Simulation summary

Crystal	Symmetry	Functional	Remark	Result
Pd5Ni4	Immm	MEAM (force field)	-	unit-cell volume (18 atoms) 239.2 Å³; volume per atom 13.29 Å³
Cd$_{2}$Zn$_{2}$S$_{3}$Te	R3m, #160	r²SCAN	-	unit cell volume (hexagonal axes) 587.6 Å³; number of formula units Z 3
Ga$_{2}$AlN$_{2}$P	Imm2, #44	r²SCAN	-	conventional cell volume 165.0 Å³; number of atoms in the cell 12; volume per atom 13.75 Å³
Ca$_{2}$C$_{3}$	C2/m, #12	r2SCAN+rVV10	-	conventional cell volume 144.0 Å³; number of atoms in the cell 10; volume per atom 14.40 Å³
Hf$_{2}$MoTi$_{2}$S$_{5}$Se$_{5}$	Cm, #8	r2SCAN+rVV10	-	cell volume V (30 atoms) 658.7 Å³; volume per atom 21.96 Å³
FeOCl-type TiOCl	-	PBE	-	volume of the unit cell (6 atoms) 112.9 Å³
In$_{2}$SeS	Pmn2$_{1}$, #31	PET-OMat-S (machine-learned potential)	-	conventional cell volume 223.5 Å³; number of formula units Z 2
LaHf2Hg3In6	C2/m	r2SCAN+SOC	-	cell volume V (24 atoms) 550.8 Å³
MgCuO2	Cm, no. 8	SevenNet-l3i5 (machine-learned potential)	-	unit cell volume (24 atoms) 285.1 Å³; volume per atom 11.88 Å³
ScGa$_{3}$O$_{6}$	Cm, #8	LDA	-	unit-cell volume (20 atoms) 206.1 Å³
MnP-type NiGe	-	SevenNet-l3i5 (machine-learned potential)	-	unit cell volume (Z = 4) 108.7 Å³; volume per atom 13.59 Å³
Sn$_{7}$RuW$_{8}$O$_{32}$	C2, #5	r²SCAN	-	volume of the conventional unit cell 1313 Å³; number of formula units Z 2
Au$_{4}$N$_{3}$Cl$_{3}$	C2, #5	r²SCAN	-	conventional cell volume (20 atoms) 372.3 Å³; volume per atom 18.61 Å³
CdInPS	R3m	HSE06	-	unit cell volume (hexagonal axes) 307.5 Å³; number of formula units Z 3
Ca$_{4}$Fe$_{3}$C$_{5}$	C2/m, #12	PBE	-	volume of the conventional unit cell 385.0 Å³; number of atoms in the cell 24
Ba$_{2}$In	Pnma, #62	r²SCAN	-	cell volume (Z = 4) 536.0 Å³; volume per atom 44.67 Å³
Li6CoSb2	P-62m	PBEsol	-	unit cell volume (9 atoms) 156.4 Å³; volume per atom 17.38 Å³
TaMo$_{2}$CN$_{2}$	P$\bar{6}$m2, #187	PBEsol	-	cell volume V (Z = 1) 61.30 Å³
CoAg	R-3m	SevenNet-l3i5 (machine-learned potential)	-	volume of the unit cell (hexagonal axes) 87.79 Å³; number of formula units Z 3; volume per atom 14.63 Å³
bct Sn	I4/mmm, #139	r²SCAN	doubtful: it relaxed to a cell whose proportions differ from the given one's by over 8%	cell volume V (2 atoms) 54.38 Å³; volume per atom 27.19 Å³
CdMnBr$_{4}$	R$\bar{3}$m, #166	r2SCAN+rVV10	-	unit cell volume (hexagonal axes) 497.7 Å³; number of atoms in the cell 18
CN$_{6}$O	Pnma, #62	r2SCAN+D3(BJ)	-	unit cell volume (Z = 4) 409.5 Å³
24R-SiC	-	HSE06	-	cell volume V (hexagonal axes, Z = 24) 493.4 Å³
MgPdGa$_{5}$	P4/mmm, #123	r²SCAN	-	cell volume V (7 atoms) 122.9 Å³; volume per atom 17.55 Å³